KTa0.75Nb0.25O3/KNbO3 on SrTiO3(001) / a dielectric-dependent hybrid+SOC (remark: this method failed a lab check: barrier for electrons) / CBO (KNbO3 relative to KTa0.75Nb0.25O3) -0.427 eV
La4IrO7 (space group C2/m) / DFT (r2SCAN) / E_coh (SOC) 6.62 eV atom⁻¹
Ag2CdSnTe3S (space group Cm) / r2SCAN+rVV10 / EFG tensor eigenvalue Vzz for S 10.2 ×10²¹ V/m² / S quadrupolar asymmetry parameter ηQ 0.34 / magnitude of e²qQ/h at the S site 17.1 MHz / highest pure quadrupole resonance frequency of sulfur 8.72 MHz
BaAsTeO6 (space group P312) / DFT (r2SCAN) / local magnetic moment on Te 0.10 μB / local magnetic moment on O 0.08 μB